| Crystal | Symmetry | Functional | Result |
|---|---|---|---|
| AcTe | Fm-3m, no. 225 | r2SCAN+rVV10 | cell volume (8 atoms) 296.7 Å³ |
| InGa₂P₂Sb | Imm2, no. 44 | HSE06 | cell volume (Z = 2) 297.0 Å³ |
| CdI2-type hafnium(IV) sulfide | - | LDA | volume of the conventional unit cell (3 atoms) 62.08 Å³ |
| diplatinum silicide | I4/mmm, no. 139 | PBEsol | unit cell volume 91.78 Å³; number of atoms in the cell 6; volume per atom 15.30 Å³ |
| BaMg₄Pd | Pmma, no. 51 | r2SCAN | unit cell volume (Z = 2) 317.2 Å³ |
| Ta2O5 | Cmmm | PBEsol | unit cell volume 192.8 Å³; number of atoms in the cell 14 |
| CoPd | Cmcm | r2SCAN | unit cell volume 105.0 Å³; number of formula units Z 4; volume per atom 13.12 Å³ |
| MgIn15Sn4 | P4/mmm | r2SCAN | volume of the unit cell (20 atoms) 524.0 Å³; volume per atom 26.20 Å³ |
| W₂Rh₃Co₃ | Amm2, no. 38 | SevenNet-l3i5 (machine-learned potential) | unit cell volume 215.2 Å³; number of atoms in the cell 16; volume per atom 13.45 Å³ |
| Hf₃Si | Pm-3m, no. 221 | MS-B86bl | unit cell volume (4 atoms) 76.18 Å³ |
| CoNiTe₂O₂ | P4mm, no. 99 | PBEsol | unit cell volume 103.9 Å³; number of atoms in the cell 6 |
| GaSi₃ | Pmna, no. 53 | r2SCAN | unit cell volume 1290 Å³; number of atoms in the cell 64 |
| SrMgGaGe₂ | I-4m2, no. 119 | OFR2 | unit cell volume (Z = 2) 218.6 Å³ |
| Zn₂Hg₂SSe₃ | P3m1, no. 156 | r2SCAN | volume of the unit cell 201.5 Å³; number of atoms in the cell 8; volume per atom 25.19 Å³ |
| Na₂BrF | P4/mmm, no. 123 | PET-OMAD-S (machine-learned potential) | volume of the conventional unit cell 82.95 Å³; number of atoms in the cell 4 |
| Ca₃AuIn₃SiGe | P-6, no. 174 | PBEsol | volume of the conventional unit cell (Z = 1) 204.2 Å³ |